Mg₃WN₄ [Pmn2₁, #31]
functional: DFT-r2SCAN
density ρ: 5.07 g/cm3
signed distance to the hull of all other phases (positive above): -149 meV atom⁻¹
cohesive energy Ec: 5.11 eV per atom

Sc₆AgTe₂ [Pnma, #62]
functional: DFT-r2SCAN
bulk modulus B0: 71 GPa